Calculated properties

When ZnNiSnF6 (P312) is calculated with r2SCAN+U, the elastic constant (C11) is 122 GPa, the elastic constant (C12) is 73.6 GPa, the elastic constant (C13) is 64.7 GPa, the elastic constant (C33) is 82.8 GPa, the elastic constant (C44) is 31.8 GPa and the elastic constant (C15) is 11.0 GPa.

We ran r²SCAN on CuNi2Zn6 (P-3m1) and found that its elastic constant (C11) is 236 GPa, its elastic constant (C12) is 105 GPa, its elastic constant (C13) is 73.3 GPa, its elastic constant (C33) is 226 GPa, its elastic constant (C44) is 28.8 GPa and its elastic constant (C14) is 44.2 GPa.

We ran r²SCAN on Ca2O8Sn3 (C2/m) and found that its elastic constant (C11) is 180 GPa, its elastic constant (C12) is 63.0 GPa, its elastic constant (C13) is 81.9 GPa, its elastic constant (C22) is 238 GPa, its elastic constant (C23) is 104 GPa and its elastic constant (C33) is 203 GPa.

When johannsenite (CaMnO6Si2) is calculated with r2SCAN+U, the elastic constant (C44) is 68.4 GPa, the elastic constant (C55) is 43.3 GPa, the elastic constant (C66) is 61.6 GPa, the elastic constant (C15) is 24.1 GPa, the elastic constant (C25) is 12.9 GPa and the elastic constant (C35) is 31.4 GPa.

When InPd5Zn2 (I4/mmm) is calculated with r²SCAN, the elastic constant (C11) is 223 GPa, the elastic constant (C12) is 118 GPa, the elastic constant (C13) is 141 GPa, the elastic constant (C33) is 195 GPa, the elastic constant (C44) is 76.8 GPa and the elastic constant (C66) is 64.8 GPa.

When Ag2AlGa (C2/c) is calculated with r²SCAN, the elastic constant (C46) is 0.4 GPa.

We ran r²SCAN on Ag2In8Ga (C2/m) and found that its elastic constant (C44) is 12.1 GPa, its elastic constant (C55) is 8.9 GPa, its elastic constant (C66) is 18.9 GPa, its elastic constant (C15) is -2.2 GPa, its elastic constant (C25) is 3.2 GPa and its elastic constant (C35) is -0.2 GPa.

When Ti4V2Mo (R-3m) is calculated with r²SCAN, the elastic constant (C11) is 195 GPa, the elastic constant (C12) is 117 GPa, the elastic constant (C13) is 89.5 GPa, the elastic constant (C33) is 189 GPa, the elastic constant (C44) is 53.7 GPa and the elastic constant (C14) is -4.0 GPa.

When C14 Co3SiW2 is calculated with r²SCAN, the elastic constant (C11) is 569 GPa, the elastic constant (C12) is 173 GPa, the elastic constant (C33) is 535 GPa and the elastic constant (C44) is 157 GPa.

When C20H25NO5 (P1) is calculated with r2SCAN+rVV10, the elastic constant (C45) is -0.8 GPa, the elastic constant (C46) is -1.2 GPa and the elastic constant (C56) is 0.2 GPa.

We ran r²SCAN on In2IrPt2SnY3 (Amm2) and found that its elastic constant (C11) is 133 GPa, its elastic constant (C12) is 94.7 GPa, its elastic constant (C13) is 99.3 GPa, its elastic constant (C22) is 178 GPa, its elastic constant (C23) is 85.9 GPa and its elastic constant (C33) is 174 GPa.

We ran r2SCAN+rVV10 on CsRbS (P4/nmm) and found that its elastic constant (C11) is 26.4 GPa, its elastic constant (C12) is 15.2 GPa, its elastic constant (C13) is 11.8 GPa, its elastic constant (C33) is 28.5 GPa, its elastic constant (C44) is 6.0 GPa and its elastic constant (C66) is 9.3 GPa.

When BaHfO7Si2 (C2) is calculated with r²SCAN, the elastic constant (C44) is 95.9 GPa, the elastic constant (C55) is 88.3 GPa, the elastic constant (C66) is 48.6 GPa, the elastic constant (C15) is -11.2 GPa, the elastic constant (C25) is 45.5 GPa and the elastic constant (C35) is 14.5 GPa.

We ran r²SCAN on Se4Zr5 (I4/m) and found that its elastic constant (C16) is 12.7 GPa.

We ran r²SCAN on Bi2FePdZr2 (I-42d) and found that its elastic constant (C11) is 206 GPa, its elastic constant (C12) is 84.8 GPa, its elastic constant (C13) is 79.5 GPa, its elastic constant (C33) is 216 GPa, its elastic constant (C44) is 50.9 GPa and its elastic constant (C66) is 40.5 GPa.

We ran r²SCAN on LaZn3As3 (Pnma) and found that its elastic constant (C11) is 128 GPa, its elastic constant (C12) is 32.5 GPa, its elastic constant (C13) is 40.2 GPa, its elastic constant (C22) is 162 GPa, its elastic constant (C23) is 48.0 GPa and its elastic constant (C33) is 108 GPa.

We ran r²SCAN on Cs2F7Pa (C2/c) and found that its elastic constant (C46) is -1.7 GPa.

When C18H16Cl2N2O10 (P-1) is calculated with r2SCAN+rVV10, the elastic constant (C24) is 0.3 GPa, the elastic constant (C25) is 1.3 GPa, the elastic constant (C26) is -0.1 GPa, the elastic constant (C34) is -3.7 GPa, the elastic constant (C35) is 8.8 GPa and the elastic constant (C36) is -3.4 GPa.

When PPt3Y (P4mm) is calculated with r²SCAN, the elastic constant (C11) is 256 GPa, the elastic constant (C12) is 141 GPa, the elastic constant (C13) is 138 GPa, the elastic constant (C33) is 314 GPa, the elastic constant (C44) is 65.3 GPa and the elastic constant (C66) is 98.7 GPa.

When AlF6Fe (P-31c) is calculated with r2SCAN+U, the elastic constant (C11) is 103 GPa, the elastic constant (C12) is 16.7 GPa, the elastic constant (C13) is 38.1 GPa, the elastic constant (C33) is 169 GPa, the elastic constant (C44) is 78.6 GPa and the elastic constant (C15) is -8.9 GPa.

When CuFeAlO4 (P21) is calculated with r2SCAN+U, the elastic constant (C46) is 3.4 GPa.

When YCrF5 (P21/c) is calculated with r2SCAN+U, the elastic constant (C44) is 11.5 GPa, the elastic constant (C55) is 11.9 GPa, the elastic constant (C66) is 41.7 GPa, the elastic constant (C15) is -4.6 GPa, the elastic constant (C25) is 2.6 GPa and the elastic constant (C35) is -15.6 GPa.

We ran r²SCAN on AsNi5 (C2/m) and found that its elastic constant (C44) is 90.0 GPa, its elastic constant (C55) is 50.4 GPa, its elastic constant (C66) is 87.8 GPa, its elastic constant (C15) is 30.1 GPa, its elastic constant (C25) is 13.5 GPa and its elastic constant (C35) is -29.1 GPa.

When IrRuSi2Sr (I-4m2) is calculated with r²SCAN, the elastic constant (C11) is 253 GPa, the elastic constant (C12) is 93.1 GPa, the elastic constant (C13) is 48.4 GPa, the elastic constant (C33) is 105 GPa, the elastic constant (C44) is 78.7 GPa and the elastic constant (C66) is 122 GPa.

When InSc3Se (P2_1/m) is calculated with r²SCAN, the elastic constant (C11) is 126 GPa, the elastic constant (C12) is 61.4 GPa, the elastic constant (C13) is 45.6 GPa, the elastic constant (C22) is 88.4 GPa, the elastic constant (C23) is 58.6 GPa and the elastic constant (C33) is 115 GPa.

We ran r²SCAN on K2Ca2(CO3)3 (R3) and found that its elastic constant (C15) is -0.7 GPa.

We ran r²SCAN on Ba6Ca (R-3m) and found that its elastic constant (C11) is 20.3 GPa, its elastic constant (C12) is 4.3 GPa, its elastic constant (C13) is 2.8 GPa, its elastic constant (C33) is 22.2 GPa, its elastic constant (C44) is 5.5 GPa and its elastic constant (C14) is 3.2 GPa.

We ran r2SCAN+rVV10 on AuBaLaS3 (Pnma) and found that its elastic constant (C11) is 89.4 GPa, its elastic constant (C12) is 27.0 GPa, its elastic constant (C13) is 35.1 GPa, its elastic constant (C22) is 113 GPa, its elastic constant (C23) is 42.1 GPa and its elastic constant (C33) is 75.3 GPa.

When AlVO3 (P-1) is calculated with r2SCAN+U, the elastic constant (C24) is -3.1 GPa, the elastic constant (C25) is 16.3 GPa, the elastic constant (C26) is -7.7 GPa, the elastic constant (C34) is -2.9 GPa, the elastic constant (C35) is -2.6 GPa and the elastic constant (C36) is -2.4 GPa.

When osmium tetrabromide (OsBr4) (Pbca) is calculated with r2SCAN+rVV10, the elastic constant (C11) is 50.1 GPa, the elastic constant (C12) is 8.5 GPa, the elastic constant (C13) is 8.8 GPa, the elastic constant (C22) is 28.1 GPa, the elastic constant (C23) is 6.6 GPa and the elastic constant (C33) is 34.1 GPa.

When Br6Mn15O20 (Fm-3m) is calculated with r2SCAN+U, the elastic constant (C11) is 205 GPa, the elastic constant (C12) is 91.3 GPa and the elastic constant (C44) is 62.8 GPa.

When La2NiSn3 (Cm) is calculated with r²SCAN, the elastic constant (C11) is 111 GPa, the elastic constant (C12) is 52.7 GPa, the elastic constant (C13) is 30.1 GPa, the elastic constant (C22) is 122 GPa, the elastic constant (C23) is 50.6 GPa and the elastic constant (C33) is 109 GPa.